Computed values

| formula | space group | functional | result |
|---|---|---|---|
| Ra4S3Se | Cmmm, orthorhombic | r²SCAN+rVV10 | principal component of the electric field gradient at the selenium site 0.33 ×10²¹ V/m²; EFG asymmetry parameter η at the Se site 0.87 |
| C18H8B2N4O4 | P-1 | r²SCAN+rVV10 | principal component of the electric field gradient at the boron site 2.85 ×10²¹ V/m²; EFG asymmetry parameter η at the B site 0.85; magnitude of the B quadrupole coupling constant 2.79 MHz; highest NQR transition frequency for B 1.56 MHz |